Computed values

compound & theory & remark & result \\
\hline
Fm-3m LiF(100) on Fddd Ag2SO4(011) & r2SCAN+rVV10 & - & W$_{sep}$ 0.452 J/m^2; shortest film–substrate distance 2.09 angstrom; interface dipole Δ -0.429 eV \\
film of cubic CaSe(100) on 4H-CdBr$_{2}$(0001) [4H polytype] & r2SCAN+rVV10 & - & W$_{sep}$ 0.23 J/m^2; shortest film–substrate distance 3.45 angstrom; interface dipole Δ 0.11 eV \\
film of orthorhombic TiSi(210) on cubic BaTe(100) & r2SCAN+rVV10 & this method failed a lab check: work of separation & W$_{sep}$ 0.981 J/m^2 \\
film of cubic LaTe(100) on wurtz-kesterite Ag$_{2}$ZnSiS$_{4}$(010) & r2SCAN+rVV10 & this method failed a lab check: work of separation & W$_{sep}$ 0.70 J/m^2 \\